First-principles data

When amorphous Ge40Sb26Se20Te14 is calculated with r2SCAN+rVV10 (remark: a learned potential made the glass; this method failed its lab check; its conductivities tend to be low), the Allen–Feldman (AF) thermal conductivity at room temperature is 0.171 W/(m·K) and the α(300 K) is 0.124 mm²/s.